Simulation summary

| Compound | Space group | System | Theory | Median free path (heat carriers) [nm] | Median speed (heat carriers) [km/s] | Median lifetime (heat carriers) [ps] |
|---|---|---|---|---|---|---|
| AlGaCu2Te4 | No. 82 | at 600 K | r²SCAN+rVV10 | 120 | 2.1 | 54 |
| MnIn2O4 | Fd-3m | at 300 K | r²SCAN+U | 210 | 2.9 | 53 |
| hcp Ag | P63/mmc | at 300 K | DFT-r2SCAN | 4.9 | 1.7 | 2.4 |
| AlCuCl4 | No. 112 | at 300 K | DFT-r2SCAN | 12 | 1.6 | 5.7 |
| BaZn2As2 | P-3m1 | at 300 K | DFT-r2SCAN | 44 | 2.2 | 17 |
| Tb3Si2S8I | No. 15 | at 300 K | DFT-r2SCAN | 13 | 2.0 | 5.8 |
| Na2O2 | No. 189 | at 300 K | DFT-r2SCAN | 10 | 3.4 | 2.7 |
| CrSiTe3 | R-3 | at 300 K | r²SCAN+rVV10 | 100 | 2.0 | 43 |